Crystal & Space group & Functional & Result \\
\hline
Ba2 Cr2 F11 Fr1 & I4/mmm & r²SCAN+U & volume of the unit cell 558.4 Å³; number of formula units Z 2 \\
Cu1 Se1 Tl1 & P4/nmm & r2SCAN & unit cell volume 139.3 Å³; number of formula units Z 2; volume per atom 23.21 Å³ \\
Ge5 Si1 Sn6 & Cm & r²SCAN+D3(BJ) & unit-cell volume (Z = 2) 672.4 Å³; volume per atom 28.02 Å³ \\
Se & P3_121 & CHGNet 0.3.0+D3(BJ) (machine-learned potential) & volume of the conventional unit cell 80.37 Å³; number of atoms in the cell 3 \\
Zn2RuGa3 & R-3m & r2SCAN & volume of the conventional unit cell (hexagonal axes, Z = 3) 279.9 Å³ \\
PbCu2SiSe4 & P3121 & r²SCANh & conventional cell volume (Z = 3) 563.0 Å³ \\
NaVO2(IO3)2·H2O & P2_1 & r²SCAN+rVV10 & volume of the conventional unit cell (Z = 2) 383.4 Å³; volume per atom 12.78 Å³ \\
Hf1 S1 Se7 Sn3 & Cm & rVV10 & unit cell volume 637.5 Å³; number of formula units Z 2 \\